crystal & symmetry & case & method & remark & result \\
\hline
CdSnSbAs & Cc, no. 9 & conduction electrons & r²SCAN + spin-orbit coupling & The undoped crystal's own electrons and holes change the coefficient by 10 μV/K or more up to 10¹⁸ per cm³ at 300 K, up to 10¹⁸ at 600 K and up to 10¹⁹ at 900 K, and the second set's often at heavier doping and lower temperature too. Those values hang on the gap, and on giving electrons and holes the same relaxation time. r2SCAN usually makes a gap too narrow. HSE06 gives these bands a gap of 0.09 eV & thermopower S with 1e+18 carriers/cm³ at 600 K -74 μV/K; thermopower S with 1e+19 carriers/cm³ at 600 K -77 μV/K \\
ThCN & C2/m, no. 12 & free holes & r²SCAN + spin-orbit coupling & - & thermopower S with 1e+18 carriers/cm³ at 600 K 685 μV/K; thermopower S with 1e+19 carriers/cm³ at 600 K 487 μV/K; thermopower S with 1e+20 carriers/cm³ at 600 K 289 μV/K; thermopower S with 1e+21 carriers/cm³ at 600 K 98 μV/K \\
K4Be3O5 & C2/c, no. 15 & conduction electrons & HSE06 + spin-orbit coupling & - & thermopower S with 1e+18 carriers/cm³ at 600 K -495 μV/K; thermopower S with 1e+19 carriers/cm³ at 600 K -300 μV/K; thermopower S with 1e+20 carriers/cm³ at 600 K -125 μV/K \\
YBi2O4F & P4/mmm, no. 123 & free holes & r²SCAN + spin-orbit coupling & - & thermopower S with 1e+18 carriers/cm³ at 600 K 751 μV/K; thermopower S with 1e+19 carriers/cm³ at 600 K 552 μV/K; thermopower S with 1e+20 carriers/cm³ at 600 K 355 μV/K; thermopower S with 1e+21 carriers/cm³ at 600 K 163 μV/K \\
2H-AgGaO2 & - & conduction electrons & r²SCAN + spin-orbit coupling & The undoped crystal's own electrons and holes change the coefficient by 10 μV/K or more up to 10¹⁸ per cm³ at 900 K, and the second set's often at heavier doping and lower temperature too. Those values hang on the gap, and on giving electrons and holes the same relaxation time. r2SCAN usually makes a gap too narrow. HSE06 gives these bands a gap of 2.05 eV & thermopower S with 1e+18 carriers/cm³ at 600 K -459 μV/K; thermopower S with 1e+19 carriers/cm³ at 600 K -265 μV/K; thermopower S with 1e+20 carriers/cm³ at 600 K -101 μV/K \\
SrBiF7 & P21/m & electrons & r²SCAN + spin-orbit coupling & - & thermopower S with 1e+18 carriers/cm³ at 600 K -577 μV/K; thermopower S with 1e+19 carriers/cm³ at 600 K -380 μV/K; thermopower S with 1e+20 carriers/cm³ at 600 K -192 μV/K; thermopower S with 1e+21 carriers/cm³ at 600 K -56 μV/K \\
LiMgVO4 & Cmcm & holes & r²SCAN + spin-orbit coupling & - & thermopower S with 1e+18 carriers/cm³ at 600 K 728 μV/K; thermopower S with 1e+19 carriers/cm³ at 600 K 530 μV/K; thermopower S with 1e+20 carriers/cm³ at 600 K 336 μV/K; thermopower S with 1e+21 carriers/cm³ at 600 K 167 μV/K \\
ordered AuBSe0.5S1.5 & C2, no. 5 & conduction electrons & HSE06 + spin-orbit coupling & - & thermopower S with 1e+18 carriers/cm³ at 600 K -443 μV/K; thermopower S with 1e+19 carriers/cm³ at 600 K -250 μV/K; thermopower S with 1e+20 carriers/cm³ at 600 K -100 μV/K \\
ordered Cd0.2Zn0.8Te0.8Se0.2 & Imm2, no. 44 & free holes & r²SCAN + spin-orbit coupling & - & thermopower S with 1e+18 carriers/cm³ at 600 K 553 μV/K; thermopower S with 1e+19 carriers/cm³ at 600 K 358 μV/K; thermopower S with 1e+20 carriers/cm³ at 600 K 180 μV/K; thermopower S with 1e+21 carriers/cm³ at 600 K 58 μV/K \\
BaSrMgTeO6 & F-43m, no. 216 & free holes & r²SCAN + spin-orbit coupling & - & thermopower S with 1e+18 carriers/cm³ at 600 K 807 μV/K; thermopower S with 1e+19 carriers/cm³ at 600 K 609 μV/K; thermopower S with 1e+20 carriers/cm³ at 600 K 411 μV/K; thermopower S with 1e+21 carriers/cm³ at 600 K 215 μV/K \\
Sr2CaPN & P4/mmm, no. 123 & conduction electrons & HSE06 + spin-orbit coupling & - & thermopower S with 1e+18 carriers/cm³ at 600 K -411 μV/K; thermopower S with 1e+19 carriers/cm³ at 600 K -222 μV/K; thermopower S with 1e+20 carriers/cm³ at 600 K -88 μV/K \\
Na4MgSi2Se6 & C2, no. 5 & free holes & r²SCAN + spin-orbit coupling & - & thermopower S with 1e+18 carriers/cm³ at 600 K 735 μV/K; thermopower S with 1e+19 carriers/cm³ at 600 K 537 μV/K; thermopower S with 1e+20 carriers/cm³ at 600 K 340 μV/K; thermopower S with 1e+21 carriers/cm³ at 600 K 146 μV/K \\
Y4Si2O7S3 & I4_1/amd, no. 141 & free holes & r²SCAN + spin-orbit coupling & The holes are so heavy that they may hop rather than move in bands, which the calculation assumes & thermopower S with 1e+18 carriers/cm³ at 600 K 743 μV/K; thermopower S with 1e+19 carriers/cm³ at 600 K 545 μV/K; thermopower S with 1e+20 carriers/cm³ at 600 K 347 μV/K; thermopower S with 1e+21 carriers/cm³ at 600 K 158 μV/K \\
SrPd3O4 & Pm-3n & electrons & r²SCAN + spin-orbit coupling & The undoped crystal's own electrons and holes change the coefficient by 10 μV/K or more up to 10²⁰ per cm³ at 300 K, up to 10²¹ at 600 K and up to 10²¹ at 900 K, and the second set's often at heavier doping and lower temperature too. Those values, of which some even have their sign reversed, hang on the overlap, and on giving electrons and holes the same relaxation time. r2SCAN can close a real gap & thermopower S with 1e+18 carriers/cm³ at 600 K 17 μV/K; thermopower S with 1e+19 carriers/cm³ at 600 K 16 μV/K; thermopower S with 1e+20 carriers/cm³ at 600 K 4 μV/K; thermopower S with 1e+21 carriers/cm³ at 600 K -57 μV/K \\
KNa3WO5 & C2/m & electrons & r²SCAN + spin-orbit coupling & The electrons are so heavy that they may hop rather than move in bands, which the calculation assumes & thermopower S with 1e+18 carriers/cm³ at 600 K -799 μV/K; thermopower S with 1e+19 carriers/cm³ at 600 K -600 μV/K; thermopower S with 1e+20 carriers/cm³ at 600 K -402 μV/K; thermopower S with 1e+21 carriers/cm³ at 600 K -201 μV/K \\
stannite Cu2CdSnSe4 & I-42m & electrons & r²SCAN + spin-orbit coupling & The undoped crystal's own electrons and holes change the coefficient by 10 μV/K or more up to 10¹⁸ per cm³ at 300 K, up to 10¹⁹ at 600 K and up to 10¹⁹ at 900 K, and the second set's often at heavier doping and lower temperature too. Those values hang on the gap, and on giving electrons and holes the same relaxation time. r2SCAN can close a real gap & thermopower S with 1e+18 carriers/cm³ at 600 K -58 μV/K; thermopower S with 1e+19 carriers/cm³ at 600 K -85 μV/K; thermopower S with 1e+20 carriers/cm³ at 600 K -79 μV/K \\